DFT results

When the 3d5/2 core orbital of yttrium in rhombohedral YOF (#166) is calculated with HSE06, the core-level binding energy referenced to the VBM is 153.41 eV.

We ran r2SCAN+rVV10 with HSE06 band edges on a gallium interstitial in GaIn<sub>2</sub>F<sub>5</sub> (#15) (growth conditions giving the lowest defect formation energy) and found that its formation energy E<sub>f</sub> of the defect with charge +1 for a Fermi level at the top of the valence band is -0.28 eV, its formation energy E<sub>f</sub> of the defect with charge 0 for a Fermi level at the top of the valence band is 1.69 eV and its formation energy E<sub>f</sub> of the defect with charge -1 for a Fermi level at the top of the valence band is 3.70 eV.

We ran WC on NbTaAl<sub>2</sub>O<sub>8</sub> (#44) (remark: doubtful: it includes the strain energy of another functional's geometry) and found that its mixing energy relative to AlNbO<sub>4</sub> and AlTaO<sub>4</sub> in the I41md structure is 0.135 meV per atom.

When Na6Pb3P4S16 (R3m) is calculated with r²SCAN (remark: signs depend on the cell's orientation), the piezoelectric matrix element d<sub>15</sub> (strain-charge form) is 5.3 pC/N, the piezoelectric matrix element d<sub>22</sub> (strain-charge form) is 7.3 pC/N, the piezoelectric matrix element d<sub>31</sub> (strain-charge form) is 4.1 pC/N and the piezoelectric matrix element d<sub>33</sub> (strain-charge form) is 7.2 pC/N.

When a tantalum(V) nitride (110)/bismuth metasilicate (100) heterostructure is calculated with r2SCAN+rVV10 with HSE06 band edges, the valence band offset (Ta<sub>3</sub>N<sub>5</sub> relative to Bi<sub>2</sub>SiO<sub>5</sub>) is 1.43 eV and the conduction band offset (Ta<sub>3</sub>N<sub>5</sub> relative to Bi<sub>2</sub>SiO<sub>5</sub>) is -0.0718 eV.

We ran LDA on Al<sub>6</sub>PdLa<sub>2</sub> (#164) and found that its N(E) within ~0.2 eV of E<sub>F</sub> is 0.599 states/eV per atom.

We ran r²SCAN on TiMnIrRu (P42/mmc) and found that its net spin moment is 1.0 Bohr magnetons per atom.

When IrRuS<sub>4</sub> (#14) is calculated with r²SCAN, the C<sub>46</sub> is -3.0 GPa.

When PtAl4Sn (P4/mmm) is calculated with r²SCAN, the N(E) within ~0.2 eV of E<sub>F</sub> is 0.221 states/eV per atom.

We ran r²SCAN on MoNbC (#43) and found that its interband imaginary permittivity ε″ at 0.5 eV is 68, its interband imaginary permittivity ε″ at 0.75 eV is 45, its interband imaginary permittivity ε″ at 1 eV is 34, its interband imaginary permittivity ε″ at 1.25 eV is 30, its interband imaginary permittivity ε″ at 1.5 eV is 27 and its interband imaginary permittivity ε″ at 2 eV is 24.

When In2Ga2GeO8 (C2/m) (-3% biaxial strain in the (001) plane) is calculated with PBEsol, the volume per atom is 12 Å³/atom.

We ran HSE06+D3(BJ) on ZrSn<sub>2</sub>Se<sub>4</sub>Te<sub>2</sub> (#164) (remark: doubtful: it includes the strain energy of another functional's geometry) and found that its formation energy is -0.7 eV atom⁻¹.